Cs4U3PuS8 (space group R-3m) by r2SCAN+rVV10 => energy above hull (E_hull) 0.0 meV per atom, energy of cohesion 4.91 eV/atom, electronic density of states at the Fermi level N(E_F) 0.18 per eV per atom, bare electronic specific heat coefficient γ 6.6 mJ/(mol K²), crystal density 6.03 g/cc
HfAgZn11 (space group C2/m) by r2SCAN => energy above hull (E_hull) 31 meV per atom, energy of cohesion 2.04 eV/atom, electronic density of states at the Fermi level N(E_F) 0.20 per eV per atom, bare electronic specific heat coefficient γ 6.2 mJ/(mol K²), crystal density 8.65 g/cc, DFT+SOC formation energy -0.085 eV/atom
Hf3TiIn (space group Cmcm) by r2SCAN => energy above hull (E_hull) 56 meV per atom, energy of cohesion 5.33 eV/atom, electronic density of states at the Fermi level N(E_F) 0.86 per eV per atom, bare electronic specific heat coefficient γ 10.15 mJ/(mol K²), crystal density 11.05 g/cc, DFT+SOC formation energy -0.100 eV/atom
LaY2Ru (space group Pnma) by r2SCAN => energy above hull (E_hull) 0.0 meV per atom, energy of cohesion 4.91 eV/atom, electronic density of states at the Fermi level N(E_F) 0.92 per eV per atom, bare electronic specific heat coefficient γ 8.72 mJ/(mol K²), crystal density 6.11 g/cc
FeCoS2 (space group P-4m2) by PBEsol+DMFT => Sommerfeld constant 5.908 mJ/(mol K²)
L21 TiRu2Ge by PBEsol => lowest zone-center optical phonon frequency (negative if imaginary) 209.6 cm-1, direction-averaged CLTE at 300 K 7.178 ppm/K, Grüneisen constant γ at 300 K 1.945, C_p at 300 K 92.76 J/(mol K), entropy S at T = 298.15 K 108.28 J/(mol K)
ZrPd2In (space group Fm-3m) by PBEsol+DMFT => Sommerfeld constant 6.532 mJ/(mol K²)
DyRu2P2 (space group I4/mmm) by PBEsol+DMFT => Sommerfeld constant 4.515 mJ/(mol K²)
Fe3W (space group Pm-3m) by PBEsol+DMFT => Sommerfeld constant 23.976 mJ/(mol K²)
Ga2Te3 (space group Cc) by PBEsol => lowest zone-center optical phonon frequency (negative if imaginary) 34.06 cm-1, direction-averaged CLTE at 300 K 10.61 ppm/K, Grüneisen constant γ at 300 K 0.657, C_p at 300 K 121.05 J/(mol K), entropy S at T = 298.15 K 217.60 J/(mol K); vs experimental value: Ga2Te3 (F-43m): linear thermal expansion coefficient 8.3 10⁻⁶/K (300 K), heat capacity 129.58 J/(mol K) (298 K), standard entropy 222.7 J/(mol K) (298 K)
tetragonal Nb4N3 by r2SCAN, harmonic => r2SCAN phonon entropy S_ph(298 K) 150.5 J/(mol K), highest Γ-point phonon frequency without LO-TO splitting (r2SCAN) 606 cm-1, max. imag. phonon freq. (r2SCAN, listed as negative, 0 if none) 0 cm-1, lowest zone-centre optical mode frequency calculated with r2SCAN (negative if imaginary) 73 cm-1, mean vibrational frequency from the r²SCAN functional 325 cm-1, zero-point energy E_ZP from r2SCAN phonons 60.4 meV per atom
Cu5Zn7Ga (space group Imm2) by r2SCAN => energy above hull (E_hull) 82 meV per atom, energy of cohesion 2.55 eV/atom, electronic density of states at the Fermi level N(E_F) 0.18 per eV per atom, bare electronic specific heat coefficient γ 5.5 mJ/(mol K²), crystal density 7.89 g/cc
La2RhZnIn (space group P21/m) by r2SCAN => energy above hull (E_hull) 51 meV per atom, energy of cohesion 4.08 eV/atom, electronic density of states at the Fermi level N(E_F) 0.47 per eV per atom, bare electronic specific heat coefficient γ 5.50 mJ/(mol K²), crystal density 7.28 g/cc
Al2In3N5 (space group Imm2) by PBEsol => lowest zone-center optical phonon frequency (negative if imaginary) 86.41 cm-1, direction-averaged CLTE at 300 K 3.452 ppm/K, Grüneisen constant γ at 300 K 0.732, C_p at 300 K 180.6 J/(mol K), entropy S at T = 298.15 K 180.4 J/(mol K)
CrNi6Cu (space group P4/mmm) by r2SCAN => energy above hull (E_hull) 31 meV per atom, energy of cohesion 4.38 eV/atom, electronic density of states at the Fermi level N(E_F) 0.90 per eV per atom, bare electronic specific heat coefficient γ 16.96 mJ/(mol K²), crystal density 8.98 g/cc
Ca2Pd2Ge (space group Fdd2) by r2SCAN => energy above hull (E_hull) 0.0 meV per atom, energy of cohesion 4.07 eV/atom, electronic density of states at the Fermi level N(E_F) 0.23 per eV per atom, bare electronic specific heat coefficient γ 2.70 mJ/(mol K²), crystal density 5.67 g/cc